First-principles data

r2SCAN predicts that TiNbSi2Sb2 (P4mm) has a cell volume per atom of 18.1 Å³ per atom.
r2SCAN predicts that the (10-10) surface of CaScMg₆ (P-6m2, #187) (2 Mg termination above CaMg and, on the other side, 2 Mg termination above Mg) has a mean surface energy γ of 0.77 J/m2 and a mean tensile surface stress τ (in-plane average) of 0.0 N/m.